Simulation summary

r2SCAN+rVV10 predicts that tetragonal Cd3Tl2Se4 (P42/nnm) has a unit cell volume (Z = 2) of 506.3 Å³.

mBEEF gives tetragonal GaZrSc (P4/nmm) a unit cell volume of 123.1 Å³ and a number of formula units Z of 2.

r2SCAN gives cubic CuMoFr2I6 (Fm-3m) (remark: not the ground state) a unit cell volume (40 atoms) of 1536 Å³ and a volume per atom of 38.39 Å³.

PBEsol predicts that rhombohedral perovskite rubidium germanium iodide has a unit cell volume (hexagonal axes, Z = 3) of 590.2 Å³ and a volume per atom of 39.35 Å³.

r2SCAN gives orthorhombic Cu5Pd7Y (Imm2) a unit cell volume of 378.6 Å³, a number of formula units Z of 2 and a volume per atom of 14.56 Å³.

r2SCAN+rVV10 gives rhombohedral InSbGeSe4 (R3m) a unit cell volume (hexagonal axes) of 524.9 Å³, a number of formula units Z of 3 and a volume per atom of 25.00 Å³.

MACE-MPA-0 (machine-learned potential) gives orthorhombic Al2InN3 (Cmc21) a unit cell volume of 293.3 Å³ and a number of atoms in the cell of 24.

SG4 predicts that hexagonal CoTi3Hf3Sb2 (P-62m) has a unit cell volume of 166.8 Å³ and a number of atoms in the cell of 9.